Computed values

| Crystal | Symmetry | Theory | Mean density of states in a window of roughly ±0.2 eV centred on E_F [states/eV per atom] |
|---|---|---|---|
| AgSr5 | P4/mmm | DFT (PBEsol) | 0.927 |
| PdLaAsF | P4/nmm | HSE06 hybrid DFT | 0.738 |